| Crystal | Symmetry | Functional | Valence-band separation E<sub>v1</sub> − E<sub>v2</sub> [eV] |
|---|---|---|---|
| C<sub>11</sub>H<sub>11</sub>NOS<sub>2</sub> | P-1 | r2SCAN+rVV10 | 0.19 |
| ordered Cd<sub>0.8</sub>Zn<sub>0.2</sub>O | R3m | DFT (r2SCAN) | 0.00 |
| ordered Ga<sub>0.25</sub>Al<sub>0.75</sub>P | P-43m | DFT (r2SCAN) | 0.00 |
| Tl3BiPa2O9 | P-3m1 | DFT (r2SCAN) | 0.43 |
| AcB<sub>3</sub>O<sub>6</sub> | Ibam | DFT (r2SCAN) | 0.19 |
| K<sub>3</sub>BiO<sub>4</sub> | P-1 | DFT (r2SCAN) | 0.02 |
| C<sub>22</sub>H<sub>10</sub>F<sub>6</sub> | P2<sub>1</sub>/c | r2SCAN+rVV10 | 0.09 |
| Ba2TeSe5 | Cm | r2SCAN+rVV10 | 0.16 |
| CsAgThS<sub>3</sub> | Cmcm | r2SCAN+rVV10 | 0.00 |
| Na<sub>2</sub>PrSmSe<sub>4</sub> | P2/m | r2SCAN+rVV10 | 0.00 |
| C<sub>17</sub>H<sub>13</sub>NO<sub>4</sub> | P2<sub>1</sub> | r2SCAN+rVV10 | 0.00 |
| ordered Cs<sub>0.25</sub>K<sub>0.75</sub>Br | Cmmm | r2SCAN+rVV10 | 0.00 |
| TlLaGeS4 | P21/m | r2SCAN+rVV10 | 0.05 |
| C<sub>12</sub>H<sub>9</sub>NO<sub>4</sub> | P-1 | r2SCAN+rVV10 | 0.00 |
| K4CaCl6 | R-3c | r2SCAN+rVV10 | 0.00 |
| SrIn2O4 | Fd-3m | DFT (r2SCAN) | 0.00 |
| CuReO<sub>4</sub> | I4<sub>1</sub>cd | DFT (r2SCAN) | 0.00 |
| C<sub>12</sub>H<sub>6</sub>O<sub>3</sub> | C2/c | r2SCAN+rVV10 | 0.05 |
| Hf<sub>2</sub>Pd<sub>2</sub>InSb | I-42d | DFT (r2SCAN) | 0.00 |
| C<sub>24</sub>H<sub>22</sub>N<sub>8</sub>O<sub>8</sub>Zn | P-1 | r2SCAN+rVV10 | 0.20 |
| Ba<sub>2</sub>CuF<sub>7</sub> | C2/c | DFT (r2SCAN) | 0.00 |
| NaLiCu<sub>2</sub>I<sub>4</sub> | I-42m | r2SCAN+rVV10 | 0.00 |
| C<sub>12</sub>H<sub>21</sub>NO | P2<sub>1</sub> | r2SCAN+rVV10 | 0.00 |
| K<sub>2</sub>As<sub>2</sub>P | Fmmm | r2SCAN+rVV10 | 0.64 |
| Pr3OsI3 | P21/m | r2SCAN+rVV10 | 0.00 |
| filled beta-cristobalite-type CsTaN2 | Fd-3m | DFT (r2SCAN) | 0.00 |
| LiBaSbCl6 | P312 | r2SCAN+rVV10 | 1.21 |
| Tl<sub>3</sub>Ho<sub>2</sub>BiTe<sub>6</sub> | C2/m | r2SCAN+rVV10 | 1.03 |
| AgMgF<sub>3</sub> | Pnma | DFT (r2SCAN) | 0.00 |
| TiSb(PO<sub>4</sub>)<sub>3</sub> | R3c | DFT (r2SCAN) | 0.10 |
| NaLiBa2Cl6 | P21/c | r2SCAN+rVV10 | 0.00 |
| KAuPSe2S | C2/m | r2SCAN+rVV10 | 0.22 |